Simulation summary

With DFT-r2SCAN, we obtain for AgScTe₄ in P2₁/c, #14 a conventional cell volume of 357.2 Å³, a number of atoms in the cell of 12 and a volume per atom of 29.77 Å³.